DFT results

Q: What does DFT (r2SCAN) give for Ca$_{2}$Ir (I4/mcm, No. 140)?
A: The G is 26.9 GPa, the Young's modulus is 69.6 GPa, the Poisson's ratio ν is 0.29, the crystal density is 5.99 g/cm3, the bulk modulus B is 55.9 GPa and the universal anisotropy index A^U is 0.44.

Task: estimate the DFT (r2SCAN) result for AgAl (P-6m2, No. 187).
Answer: formation energy per atom 0.0 eV/atom

Task: estimate the DFT (r2SCAN) result for SnGe$_{2}$SiSe$_{8}$ (P-4, No. 81).
Answer: bulk modulus K 19 GPa

Task: estimate the DFT (r2SCAN) result for orthorhombic yttrium tungstate (Pbcn, No. 60).
Answer: EFG V$_{zz}$ (Y) 1.93 ×10²¹ V/m² and asymmetry parameter of the electric field gradient at Y 0.29

Q: What does r2SCAN with HSE06 band edges give for substitutional carbon on the nitrogen site (C$_\text{N}$) in cubic aluminum nitride (F-43m, No. 216) (growth conditions giving the lowest defect formation energy)?
A: The E$_{form}$ at the VBM (q = 0) is 2.24 eV and the E$_{form}$ at the VBM (q = -1) is 4.33 eV.

Q: What does DFT (r2SCAN) give for SrLa$_{2}$Pd$_{2}$ (P4/mbm, No. 127)?
A: The size of the La NMR quadrupolar coupling C$_{Q}$ is 43.1 MHz, the highest-frequency La NQR line is 9.18 MHz, the EFG V$_{zz}$ (Pd) is -4.96 ×10²¹ V/m², the asymmetry parameter of the electric field gradient at Pd is 0.47, the size of the Pd NMR quadrupolar coupling C$_{Q}$ is 79.1 MHz and the highest-frequency Pd NQR line is 22.8 MHz.

Task: estimate the DFT (r2SCAN) result for ScRu$_{4}$ZnGa$_{2}$ (P4/mmm, No. 123).
Answer: DOS at E$_{F}$ 0.77 per eV per atom

Task: estimate the r2SCAN+rVV10 result for Cs$_{3}$LaY$_{2}$S$_{6}$ (C2/m, No. 12).
Answer: conduction-band density-of-states effective mass 1.2 m_0, effective density of states in the conduction band at 300 K 3.4e+19 cm⁻³, energy offset of the second conduction band from the first 0.51 eV, effective mass of a hole (m*$_{h}$) 1.3 m_0, hole density-of-states effective mass 2.2 m_0 and valence band effective density of states N$_{v}$ at 300 K 8.5e+19 cm⁻³

Task: estimate the DFT (r2SCAN) result for FeNiPt$_{2}$ (P4/mmm, No. 123).
Answer: largest local moment 3.49 Bohr magnetons, spontaneous magnetization 1.11 T, magnitude of the spin polarisation P at the Fermi energy 52 % and FM stabilisation energy against the most favourable competing order 36 meV per magnetic atom

Q: What does r2SCAN+U give for FeTe$_{6}$O$_{13}$ (P-1, No. 2)?
A: The O 2p electron count per atom (filled states) is 4.9 and the centroid of the occupied O 2p PDOS (E$_{VBM}$ = 0) is -4.19 eV.

Q: What does DFT (r2SCAN) give for Sc$_{4}$Ru$_{2}$PdCu (R-3m, No. 166)?
A: The absorptive part of the interband relative permittivity at 3 eV is 11 and the absorptive part of the interband relative permittivity at 5 eV is 10.

Task: estimate the r2SCAN + spin-orbit coupling result for BiInS (C2/m, No. 12) (remark: The undoped crystal's own electrons and holes change the coefficient by 10 μV/K or more up to 10¹⁹ per cm³ at 600 K and up to 10¹⁹ at 900 K, and the second set's often at heavier doping and lower temperature too. Those values hang on the gap, and on giving electrons and holes the same relaxation time. r2SCAN usually makes a gap too narrow. HSE06 gives these bands a gap of 0.41 eV).
Answer: undoped Seebeck coefficient along the third-best conducting direction at 300 K -440 μV K⁻¹, undoped Seebeck coefficient along the third-best conducting direction at 600 K -217 μV K⁻¹ and undoped Seebeck coefficient along the third-best conducting direction at 900 K -167 μV K⁻¹

Task: estimate the DFT (r2SCAN) result for a (011)-oriented surface of Hf$_{2}$ZrAs (Cmcm, No. 63).
Answer: E$_{vac}$ − E$_{F}$ 4.2 eV

Q: What does r2SCAN + spin-orbit coupling give for p-type transport in BiRuTe (P2$_{1}$/c, No. 14) (remark: The undoped crystal's own electrons and holes change the coefficient by 10 μV/K or more up to 10¹⁹ per cm³ at 600 K and up to 10²⁰ at 900 K, and the second set's often at heavier doping and lower temperature too. Those values, of which some even have their sign reversed, hang on the gap, and on giving electrons and holes the same relaxation time. r2SCAN usually makes a gap too narrow. HSE06 gives these bands a gap of 0.76 eV)?
A: The thermopower at 900 K for a doping level of 1e+18 cm⁻³ is -54 μV K⁻¹, the thermopower at 900 K for a doping level of 1e+19 cm⁻³ is 31 μV K⁻¹, the thermopower at 900 K for a doping level of 1e+20 cm⁻³ is 274 μV K⁻¹ and the thermopower at 900 K for a doping level of 1e+21 cm⁻³ is 146 μV K⁻¹.

Task: estimate the DFT (r2SCAN) result for K4Tl3MnO8 (C2/m).
Answer: absolute local spin moment on Mn including SOC 3.32 Bohr magnetons

Q: What does DFT (r2SCAN) give for Ba$_{3}$Rh$_{2}$H$_{12}$ (P-3m1, No. 164)?
A: The Bader partial charge averaged over Ba sites is 1.52 e, the Bader partial charge averaged over Rh sites is 0.10 e and the Bader partial charge averaged over H sites is -0.40 e.